Computed values

At the DFT-r2SCAN level, trigonal Hg4Se3Te (#156) shows a unit cell volume of 248.4 Å³ and a number of formula units Z of 1. According to DFT-PBEsol, tetragonal AgAuZnGeTe4 (#82) has a unit-cell volume of 472.1 Å³ and a number of atoms in the cell of 16. According to DFT-r2SCAN, rhombohedral LiIrS2 (#166) has a volume of the conventional unit cell (hexagonal axes) of 193.3 Å³ and a number of atoms in the cell of 12. According to DFT-PBEsol, monoclinic TiMo2Si3Ge3 (#5) has a unit cell volume (18 atoms) of 255.6 Å³. At the DFT-r2SCAN level, hexagonal ScNi5 (#186) shows a conventional cell volume of 145.7 Å³, a number of formula units Z of 2 and a volume per atom of 12.14 Å³. According to DFT-PBEsol, hexagonal CdCu6In (#187) has a unit-cell volume of 107.5 Å³ and a number of atoms in the cell of 8. At the DFT (LDA) level, cubic Sn4SeS3 (#221) shows a cell volume V (8 atoms) of 190.4 Å³ and a volume per atom of 23.80 Å³. According to DFT-r2SCAN, monoclinic AuAsO4 (#15) has a cell volume V of 369.4 Å³, a number of formula units Z of 4 and a volume per atom of 15.39 Å³. At the DFT-HSE06 level, monoclinic CdPb4Te2Se3 (#8) shows a volume of the conventional unit cell of 618.9 Å³ and a number of atoms in the cell of 20. At the DFT-PBE level, cubic HfNiGe (#216) shows a conventional cell volume (12 atoms) of 201.1 Å³ and a volume per atom of 16.75 Å³. At the rev-vdW-DF2 level, rhombohedral CrPC (#166) shows a unit cell volume (hexagonal axes, 18 atoms) of 195.9 Å³. According to SevenNet-l3i5 (machine-learned potential), stannite Cu2CdSnS4 has a conventional cell volume (Z = 2) of 348.4 Å³. At the DFT-PBE level, trigonal Hf3WFe8 (#156) shows a conventional cell volume of 163.4 Å³ and a number of formula units Z of 1. According to r²SCAN+rVV10, K2TiS3 (C2/c) has a unit cell volume (24 atoms) of 622.8 Å³. According to DFT-r2SCAN, rhombohedral TlScS2 (#166) has a cell volume (hexagonal axes) of 279.4 Å³, a number of atoms in the cell of 12 and a volume per atom of 23.28 Å³. At the MS0 level, MgPd2 (Fd-3m) shows a cell volume V (24 atoms) of 396.3 Å³. At the r²SCAN+rVV10 level, orthorhombic NaBa2Sr2Ta3O12 (#69) shows a conventional cell volume of 1093 Å³ and a number of atoms in the cell of 80. According to r²SCAN+rVV10, tetragonal MgGa2SnAs4 (#121) has a unit cell volume (16 atoms) of 397.4 Å³. According to DFT-r2SCAN, rhombohedral ZnNiPt2O6 (#146) has a unit-cell volume (hexagonal axes, 30 atoms) of 319.8 Å³. At the DFT-PBEsol level, SrPt2In2 (C2/m) shows a unit cell volume of 233.7 Å³, a number of atoms in the cell of 10 and a volume per atom of 23.37 Å³. At the DFT-PBEsol level, CsTe2Se6 (R-3m) shows a cell volume (hexagonal axes) of 1854 Å³ and a number of atoms in the cell of 54. According to DFT-PBEsol, AgAu (R-3m) has a volume of the conventional unit cell (hexagonal axes, 6 atoms) of 100.7 Å³. At the vdW-DF3-opt1 level, tetragonal CsNaOsO4 (#82) shows a unit-cell volume of 313.9 Å³, a number of formula units Z of 2 and a volume per atom of 22.42 Å³. According to DFT-r2SCAN, monoclinic Ti6Al2PN (#12) has a unit-cell volume (Z = 2) of 305.2 Å³. At the DFT-r2SCAN level, monoclinic NaSrCu2F7 (#15) shows a cell volume (Z = 4) of 576.0 Å³. At the r²SCAN+D3(BJ) level, orthorhombic Ba3PbO4 (#38) shows a volume of the conventional unit cell (Z = 2) of 325.2 Å³. At the PET-MAD-S 1.6 (machine-learned potential) level, rock-salt NiO shows a unit cell volume (Z = 4) of 69.54 Å³ and a volume per atom of 8.692 Å³. At the DFT-r2SCAN level, triclinic Cs3RbAs4H4 (#1) shows a cell volume of 347.0 Å³ and a number of formula units Z of 1. At the GFN1-xTB (tight binding) level, Ge-I shows a unit cell volume of 195.1 Å³ and a number of atoms in the cell of 8. At the DFT-PBEsol level, trigonal Cd3Hg3S4Se2 (#156) shows a unit-cell volume (12 atoms) of 313.9 Å³. At the DFT-PBE level, K2AlInTe4 (I-42m) shows a conventional cell volume (16 atoms) of 562.2 Å³. At the DFT-r2SCAN level, tetragonal V5Mn4P4 (#87) shows a unit cell volume (26 atoms) of 316.2 Å³.